r2SCAN meta-GGA predicts that GaCu2S3 (No. 9) has an elastic constant (C46) of -11.3 GPa.
r2SCAN meta-GGA predicts that Ru5Sc6Si (No. 65) has an elastic constant (C44) of 56.1 GPa, an elastic constant (C55) of 56.9 GPa and an elastic constant (C66) of 67.9 GPa.
r2SCAN meta-GGA predicts that Au3NiLa2 (No. 25) (remark: elastically unstable) has an elastic constant (C11) of 90.2 GPa, an elastic constant (C12) of 52.1 GPa, an elastic constant (C13) of 62.9 GPa, an elastic constant (C22) of 136 GPa, an elastic constant (C23) of 106 GPa and an elastic constant (C33) of 134 GPa.
r2SCAN meta-GGA predicts that Rh2CrGe (I4/mmm) has an elastic constant (C11) of 289 GPa, an elastic constant (C12) of 169 GPa, an elastic constant (C13) of 169 GPa, an elastic constant (C33) of 322 GPa, an elastic constant (C44) of 119 GPa and an elastic constant (C66) of 145 GPa.
r2SCAN meta-GGA predicts that Sc4RuAl3 (P4/mmm) has an elastic constant (C11) of 157 GPa, an elastic constant (C12) of 67.9 GPa, an elastic constant (C13) of 77.6 GPa, an elastic constant (C33) of 107 GPa, an elastic constant (C44) of 88.7 GPa and an elastic constant (C66) of 90.8 GPa.
r2SCAN meta-GGA gives Ti4PSe5 (No. 12) an elastic constant (C44) of 46.2 GPa, an elastic constant (C55) of 37.6 GPa, an elastic constant (C66) of 47.8 GPa, an elastic constant (C15) of 3.9 GPa, an elastic constant (C25) of -7.8 GPa and an elastic constant (C35) of -8.6 GPa.
r2SCAN meta-GGA predicts that Co3Fe4 (No. 12) has an elastic constant (C11) of 313 GPa, an elastic constant (C12) of 147 GPa, an elastic constant (C13) of 121 GPa, an elastic constant (C22) of 293 GPa, an elastic constant (C23) of 150 GPa and an elastic constant (C33) of 321 GPa.
r2SCAN meta-GGA gives GaNi6Zr (No. 123) an elastic constant (C11) of 276 GPa, an elastic constant (C12) of 142 GPa, an elastic constant (C13) of 167 GPa, an elastic constant (C33) of 255 GPa, an elastic constant (C44) of 122 GPa and an elastic constant (C66) of 99.1 GPa.
r2SCAN meta-GGA gives AuMoZrHf (No. 99) an elastic constant (C11) of 244 GPa, an elastic constant (C12) of 123 GPa, an elastic constant (C13) of 114 GPa, an elastic constant (C33) of 201 GPa, an elastic constant (C44) of 41.4 GPa and an elastic constant (C66) of 37.4 GPa.
r2SCAN meta-GGA gives Mg2Au2Sb (P4/mbm) an elastic constant (C11) of 108 GPa, an elastic constant (C12) of 79.6 GPa, an elastic constant (C13) of 67.8 GPa, an elastic constant (C33) of 83.6 GPa, an elastic constant (C44) of 32.4 GPa and an elastic constant (C66) of 24.2 GPa.
r2SCAN meta-GGA gives Al3Pd2Eu (No. 191) an elastic constant (C11) of 158 GPa, an elastic constant (C12) of 67.9 GPa, an elastic constant (C13) of 75.8 GPa, an elastic constant (C33) of 191 GPa and an elastic constant (C44) of 56.2 GPa.
r2SCAN meta-GGA gives lead zirconate (PbZrO3) (No. 14) an elastic constant (C46) of -6.4 GPa.
r2SCAN meta-GGA gives V4P2N (No. 55) an elastic constant (C44) of 118 GPa, an elastic constant (C55) of 166 GPa and an elastic constant (C66) of 153 GPa.
r2SCAN+rVV10 predicts that W2Se3S (No. 187) has an elastic constant (C11) of 217 GPa, an elastic constant (C12) of 46.1 GPa, an elastic constant (C13) of 10.8 GPa, an elastic constant (C33) of 48.8 GPa and an elastic constant (C44) of 16.1 GPa.
r2SCAN meta-GGA predicts that Al10Nb (No. 227) has an elastic constant (C11) of 121 GPa, an elastic constant (C12) of 79.6 GPa and an elastic constant (C44) of 70.5 GPa.
r2SCAN meta-GGA predicts that PbBaGeO4 (No. 19) has an elastic constant (C44) of 33.3 GPa, an elastic constant (C55) of 33.5 GPa and an elastic constant (C66) of 29.7 GPa.